Calculated properties

crystal & space group & system & theory & result \\
\hline
monoclinic CsRb$_2$PuCl$_8$ & #10 & - & r2SCAN+rVV10 & ΔE$_{hull}$ 112 meV atom⁻¹; atomization energy per atom 3.42 eV atom⁻¹; density ρ 3.20 g/cm^3 \\
rhombohedral BiScS$_2$ & #166 & - & r2SCAN+rVV10 & formation energy -1.4 eV atom⁻¹ \\
hexagonal InHf$_4$N$_3$ & #194 & - & r2SCAN meta-GGA & ε″ (interband, 0.5 eV) 53; ε″ (interband, 0.75 eV) 44; ε″ (interband, 1 eV) 51; ε″ (interband, 1.25 eV) 49; ε″ (interband, 1.5 eV) 37; ε″ (interband, 2 eV) 24 \\
triclinic C$_{16}$H$_{14}$N$_4$O$_2$ & #2 & - & r2SCAN+rVV10 & electron band mass 26.00 m_0 \\
rhombohedral Bi$_2$Sn$_3$As$_6$ & #160 & - & DFT-LDA & DOS within ~0.4 eV of E$_F$ 0.273 states/eV per atom \\
tetragonal MgIr$_2$Ga & #123 & +1.5% (100) biaxial strain, out-of-plane dimension fixed & r2SCAN meta-GGA & DOS within ~0.2 eV of E$_F$ 0.261 states/eV per atom; mean Fermi velocity ⟨v$_F$⟩ 9.295 10⁵ m/s; strain energy 9.114 meV atom⁻¹; ⟨σ$_∥$⟩ (tension positive) 6.674 GPa \\
monoclinic YGaCu$_2$Te$_4$ & #10 & - & r2SCAN meta-GGA & avg. NN distance at the Ga site (6 neighbors) 2.908 Å \\
monoclinic BaPt$_4$Ge & #12 & - & r2SCAN meta-GGA & mean Bader basin volume V$_{Bader}$ of Ba 23.0 Å³; mean Bader basin volume V$_{Bader}$ of Pt 20.8 Å³; mean Bader basin volume V$_{Bader}$ of Ge 14.4 Å³ \\